Computed values

* CaZrN2 [R-3m], pair: Ca Zr: PET-MAD, in a cluster expansion on structures that the potential relaxed and DFT didn't disordering temperature T_dis (MLIP-CE) 2070 K, onset temperature of the fully disordered phase (ML-potential cluster expansion) 2160 K, antisite concentration at 1000 K from a cluster expansion fitted to a machine-learned potential 0.2 %, energy of ordering from the cluster expansion of a machine-learned force field 65 meV/atom